First-principles data

[DFT (PBEsol)] tetragonal SrCaHf2N4 in P4mm, +0.8% biaxial strain in the (001) plane: volume = 16.1 Å³ per atom
[r2SCAN meta-GGA] rhombohedral Pd3AuP8 in R-3: volume = 16.2 Å³ per atom